(HfO2)0.687(La2O3)0.227(SiO2)0.086 glass by r2SCAN+rVV10 (remark: a learned potential made the glass) => Cahill-Pohl minimum thermal conductivity at room temperature 0.80 W/(m K), high-temperature minimum thermal conductivity (Cahill model) 0.87 W/(m K), speed of sound (longitudinal) 4.47 km s⁻¹, transverse elastic wave velocity 2.29 km s⁻¹
(TiO2)0.958(Nb2O5)0.042 glass by r2SCAN+rVV10 (remark: a learned potential made the glass) => Cahill-Pohl minimum thermal conductivity at room temperature 1.2 W/(m K), high-temperature minimum thermal conductivity (Cahill model) 1.4 W/(m K), speed of sound (longitudinal) 6.22 km s⁻¹, transverse elastic wave velocity 3.26 km s⁻¹
Si0.7Ba0.2Y0.1O1.361N0.259 glass by r2SCAN+rVV10 (remark: a learned potential made the glass) => Cahill-Pohl minimum thermal conductivity at room temperature 0.92 W/(m K), high-temperature minimum thermal conductivity (Cahill model) 1.0 W/(m K), speed of sound (longitudinal) 5.23 km s⁻¹, transverse elastic wave velocity 2.94 km s⁻¹
B24C61N15 glass (3.048 g/cm3) by r2SCAN+rVV10 (remark: a learned potential made the glass; the glass is under strong stress) => Cahill-Pohl minimum thermal conductivity at room temperature 1.9 W/(m K), high-temperature minimum thermal conductivity (Cahill model) 5.2 W/(m K), speed of sound (longitudinal) 14.9 km s⁻¹, transverse elastic wave velocity 9.00 km s⁻¹
amorphous As49Ge19S32 by r2SCAN+rVV10 (remark: a learned potential made the glass; its conductivities tend to be high) => Cahill-Pohl minimum thermal conductivity at room temperature 0.38 W/(m K), high-temperature minimum thermal conductivity (Cahill model) 0.39 W/(m K), speed of sound (longitudinal) 2.87 km s⁻¹, transverse elastic wave velocity 1.61 km s⁻¹
amorphous Sn65In20W15 oxide by r2SCAN+rVV10 (remark: a learned potential made the glass) => Cahill-Pohl minimum thermal conductivity at room temperature 0.85 W/(m K), high-temperature minimum thermal conductivity (Cahill model) 0.93 W/(m K), speed of sound (longitudinal) 4.62 km s⁻¹, transverse elastic wave velocity 2.36 km s⁻¹
amorphous Zn57In43 oxide by r2SCAN+rVV10 (remark: a learned potential made the glass) => Cahill-Pohl minimum thermal conductivity at room temperature 0.91 W/(m K), high-temperature minimum thermal conductivity (Cahill model) 1.0 W/(m K), speed of sound (longitudinal) 5.04 km s⁻¹, transverse elastic wave velocity 2.46 km s⁻¹
amorphous C63H18Si13N6 at 2.643 g/cm³ by r2SCAN+rVV10 (remark: a learned potential made the glass; the glass is under strong stress) => Cahill-Pohl minimum thermal conductivity at room temperature 1.9 W/(m K), high-temperature minimum thermal conductivity (Cahill model) 3.5 W/(m K), speed of sound (longitudinal) 11.5 km s⁻¹, transverse elastic wave velocity 6.55 km s⁻¹
(Ta2O5)0.84(Al2O3)0.16 glass by r2SCAN+rVV10 (remark: a learned potential made the glass) => Cahill-Pohl minimum thermal conductivity at room temperature 0.75 W/(m K), high-temperature minimum thermal conductivity (Cahill model) 0.80 W/(m K), speed of sound (longitudinal) 3.93 km s⁻¹, transverse elastic wave velocity 2.20 km s⁻¹
(TiO2)0.693(Ta2O5)0.235(Al2O3)0.072 glass by r2SCAN+rVV10 (remark: a learned potential made the glass) => Cahill-Pohl minimum thermal conductivity at room temperature 0.94 W/(m K), high-temperature minimum thermal conductivity (Cahill model) 1.0 W/(m K), speed of sound (longitudinal) 4.92 km s⁻¹, transverse elastic wave velocity 2.64 km s⁻¹
Ge33Sb20Se47 glass by r2SCAN+rVV10 (remark: a learned potential made the glass; its conductivities tend to be high) => Cahill-Pohl minimum thermal conductivity at room temperature 0.32 W/(m K), high-temperature minimum thermal conductivity (Cahill model) 0.33 W/(m K), speed of sound (longitudinal) 2.60 km s⁻¹, transverse elastic wave velocity 1.44 km s⁻¹
55SiO2-25Na2O-11CaO-8MgO-1Al2O3 glass (mol%) by r2SCAN+rVV10 (remark: a learned potential made the glass; the cells have voids) => Cahill-Pohl minimum thermal conductivity at room temperature 1.0 W/(m K), high-temperature minimum thermal conductivity (Cahill model) 1.1 W/(m K), speed of sound (longitudinal) 5.50 km s⁻¹, transverse elastic wave velocity 3.12 km s⁻¹
Ge32Si29Te39 glass by r2SCAN+rVV10 (remark: a learned potential made the glass; its conductivities tend to be high) => Cahill-Pohl minimum thermal conductivity at room temperature 0.40 W/(m K), high-temperature minimum thermal conductivity (Cahill model) 0.41 W/(m K), speed of sound (longitudinal) 3.21 km s⁻¹, transverse elastic wave velocity 1.85 km s⁻¹
(Ta2O5)0.429(ZrO2)0.457(SiO2)0.114 glass by r2SCAN+rVV10 (remark: a learned potential made the glass) => Cahill-Pohl minimum thermal conductivity at room temperature 0.83 W/(m K), high-temperature minimum thermal conductivity (Cahill model) 0.91 W/(m K), speed of sound (longitudinal) 4.44 km s⁻¹, transverse elastic wave velocity 2.42 km s⁻¹
Ge10As32S58 glass by r2SCAN+rVV10 (remark: a learned potential made the glass; its conductivities tend to be high) => Cahill-Pohl minimum thermal conductivity at room temperature 0.32 W/(m K), high-temperature minimum thermal conductivity (Cahill model) 0.33 W/(m K), speed of sound (longitudinal) 2.58 km s⁻¹, transverse elastic wave velocity 1.39 km s⁻¹
melt-quenched amorphous In2O3-ZnO-WO3-SnO2 (molar ratio 21.2:31.5:24.2:23) by r2SCAN+rVV10 (remark: a learned potential made the glass) => Cahill-Pohl minimum thermal conductivity at room temperature 0.83 W/(m K), high-temperature minimum thermal conductivity (Cahill model) 0.91 W/(m K), speed of sound (longitudinal) 4.51 km s⁻¹, transverse elastic wave velocity 2.26 km s⁻¹